Simulation summary

formula; symmetry; case; theory; remark; result
TiMnRbSe₃; No. 11; -; r2SCAN+rVV10; -; net magnetization 0.00 μB/atom
LuAcTe₃; No. 63; -; HSE06; -; computed electronic band gap 0.77 eV
ordered In₀.₇₅Ga₀.₂₅P; No. 215; P 2p, reference: CoP, in space group 62; r2SCAN; -; "electron binding energy with the valence band edge Ev taken as zero 127.68 eV; core-level ΔEb -1.82 eV; initial-state core-level shift -2.15 eV; screening contribution to the core-level shift 0.33 eV"
film of tetragonal CdSnAs₂(110) on chalcopyrite CuAlTe₂(110); -; -; HSE06; not checked against measurements; "VBM of CdSnAs₂ relative to CuAlTe₂ 0.07 eV; CBM of CdSnAs₂ relative to CuAlTe₂ -1.86 eV"
MoTi₃Si₄; No. 47; (001) biaxial strain, ε = +3%; SOGGA; -; V/N 14.4 A^3/atom
orthorhombic Ba₃P₄(110)/cubic InP(110); -; -; r2SCAN+rVV10; -; "work of separation (WoS) 0.695 J/m2; smallest cross-interface atomic separation 2.56 Å; interface dipole potential -1.44 eV"
ordered Mg₀.₅Hg₀.₅O; No. 166; Hg vacancy (VHg); r2SCAN with HSE06 band edges; -; "(2-/-) CTL above the VBM 2.55 eV; (2-/-) CTL below the CBM 0.66 eV"
α-V₂Zn₂O₇; -; (001) biaxial strain, ε = +1%; r2SCAN+D3(BJ)-ATM; -; "direction-averaged optical dielectric constant 4.106; isotropically averaged refractive index n(λ → ∞) 2.026"
VS2Br2; P-1; -; r2SCAN with spin–orbit coupling; -; "V orbital magnetic moment (spin quantization axis along [0.95 1 0.02]) -0.002 μB; V orbital magnetic moment (spin quantization axis along [1 −0.73 0.17]) -0.003 μB"
IrPdSe₄; No. 10; -; r2SCAN+rVV10; -; B0 71 GPa
CoCu₂Sr₂O₂S₂; No. 139; (103) face, a half layer of OS₂ termination above Cu, from the bulk band edges; r2SCAN; -; surface IP 4.35 eV
Fe5Al3B2; P4/mbm; -; r2SCAN+DMFT at 600 K with a fixed double counting; -; magnetic-ion PDOS normalized to the total DOS at the poorer DMFT gap edge (0 when the gap is absent or determined by a wide band) 0.00 %